Q: What does r2SCAN give for the (101) surface of MnIr4 (space group I4/m) (ending in half a plane of Mn over Ir)?
A: The outward displacement of the outermost Mn atoms relative to the slab centre is -0.08 Å.

Q: What does r²SCAN+rVV10 give for a (001) slab of β-GeS₂ (space group P2₁/c, no. 14) (terminated by 3 S over 2 S)?
A: The outward displacement of the outermost S atoms relative to the slab centre is 0.02 Å.

Q: What does r2SCAN give for a (100) slab of Cu₃AsSe₂S₂ (space group C2, no. 5) (terminated by a half-occupied layer of Cu over SeS)?
A: The outward displacement of the outermost Cu atoms relative to the slab centre is -1.09 Å.

Q: What does r2SCAN give for a (112) slab of TiMnPd₆ (space group P4/mmm, no. 123) (terminated by TiMnPd₆ over TiMnPd₆)?
A: The outward displacement of the outermost Pd atoms relative to the slab centre is 0.00 Å, the outward displacement of the outermost Ti atoms relative to the slab centre is -0.24 Å and the outward displacement of the outermost Mn atoms relative to the slab centre is -0.07 Å.

Q: What does r2SCAN give for a (100) slab of LaInF₆ (space group Fm3̄m, no. 225) (terminated by F over LaInF₄)?
A: The outward displacement of the outermost F atoms relative to the slab centre is -0.07 Å.

Task: estimate the r²SCAN+U result for a (100) slab of orthoferrite TbFeO₃ (terminated by 2 O over Tb).
Answer: outward displacement of the outermost O atoms relative to the slab centre -0.24 Å

Task: estimate the r²SCAN+rVV10 result for a (100) slab of PbLa₃I₃ (space group I4₁32, no. 214) (terminated by LaI over PbLaI).
Answer: outward displacement of the outermost I atoms relative to the slab centre 0.02 Å and outward displacement of the outermost La atoms relative to the slab centre -0.32 Å

Task: estimate the r2SCAN result for a (112) slab of Cu₂O (space group I4₁/amd, no. 141) (terminated by Cu over O).
Answer: outward displacement of the outermost Cu atoms relative to the slab centre -0.56 Å

Q: What does r2SCAN give for a (010) slab of CuAlTeSe (space group Cc, no. 9) (terminated by AlTeSe over Cu)?
A: The outward displacement of the outermost Se atoms relative to the slab centre is 0.31 Å, the outward displacement of the outermost Te atoms relative to the slab centre is 0.08 Å and the outward displacement of the outermost Al atoms relative to the slab centre is -0.73 Å.

Q: What does r2SCAN give for the (100) surface of ZrCuGe (space group Pnma) (ending in Zr over Cu)?
A: The outward displacement of the outermost Zr atoms relative to the slab centre is -0.29 Å.

Task: estimate the r2SCAN result for a (100) slab of NaGdO₂ (space group I4₁/amd, no. 141) (terminated by NaGdO₂ over NaGdO₂).
Answer: outward displacement of the outermost Na atoms relative to the slab centre 0.10 Å, outward displacement of the outermost Gd atoms relative to the slab centre -0.10 Å and outward displacement of the outermost O atoms relative to the slab centre -0.04 Å

Q: What does r2SCAN give for the (110) surface of Sr3B2S6 (space group C2/c) (ending in Sr over S)?
A: The outward displacement of the outermost Sr atoms relative to the slab centre is -0.34 Å.

Q: What does r²SCAN+rVV10 give for a (103) slab of α-PbO (space group P4/nmm, no. 129) (terminated by Pb over O)?
A: The outward displacement of the outermost Pb atoms relative to the slab centre is 0.00 Å.

Task: estimate the r2SCAN result for a (112) slab of FeCoAl₂ (space group I4/mmm, no. 139) (terminated by FeCoAl₂ over FeCoAl₂).
Answer: outward displacement of the outermost Fe atoms relative to the slab centre -0.03 Å, outward displacement of the outermost Co atoms relative to the slab centre -0.09 Å and outward displacement of the outermost Al atoms relative to the slab centre 0.12 Å

Task: estimate the r2SCAN result for a (100) slab of TiSi₂O₆ (space group C2/c, no. 15) (terminated by a half-occupied layer of O over Si, a half-occupied layer of O and O).
Answer: outward displacement of the outermost O atoms relative to the slab centre -0.03 Å

Q: What does r²SCAN+rVV10 give for a (112̄0) slab of ordered GeTe₀.₇₅Se₀.₂₅ (space group R3m, no. 160) (terminated by a half-occupied layer of Te over Ge)?
A: The outward displacement of the outermost Te atoms relative to the slab centre is 0.03 Å.

Task: estimate the r2SCAN result for the (001) surface of Cu2WO4 (space group P-1) (ending in half a plane of Cu over CuO).
Answer: outward displacement of the outermost Cu atoms relative to the slab centre -1.65 Å

Q: What does r²SCAN+rVV10 give for a (010) slab of Ba₄Fe₃Se₁₀ (space group P2₁/c, no. 14) (terminated by Se over a half-occupied layer of Fe, Se, Se, Ba, Ba and FeSe₂)?
A: The outward displacement of the outermost Se atoms relative to the slab centre is -0.12 Å.

Task: estimate the r2SCAN result for a (101̄0) slab of AlB2-type VB₂ (terminated by a half-occupied layer of V over B).
Answer: outward displacement of the outermost V atoms relative to the slab centre -0.27 Å

Task: estimate the r²SCAN+U result for a (110) slab of alpha-MnSO₄ (terminated by O over S and 2 O).
Answer: outward displacement of the outermost O atoms relative to the slab centre -0.08 Å

Task: estimate the r2SCAN result for a (010) slab of α-PbO2-type GeO₂ (space group Pbcn, no. 60) (terminated by 2 O over Ge).
Answer: outward displacement of the outermost O atoms relative to the slab centre 0.10 Å

Q: What does r2SCAN give for a (101̄0) slab of C40 NbSi₂ (space group P6₂22, no. 180) (terminated by a half-occupied layer of Nb over 2 Si)?
A: The outward displacement of the outermost Nb atoms relative to the slab centre is -0.27 Å.

Q: What does r2SCAN give for a (110) slab of Mg₂Ga₅ (space group I4/mmm, no. 139) (terminated by Mg over 4 Ga)?
A: The outward displacement of the outermost Mg atoms relative to the slab centre is 0.03 Å.

Q: What does r2SCAN give for a (111) slab of Sr₂Ir (space group Fm3̄m, no. 225) (terminated by Sr over Ir)?
A: The outward displacement of the outermost Sr atoms relative to the slab centre is 0.13 Å.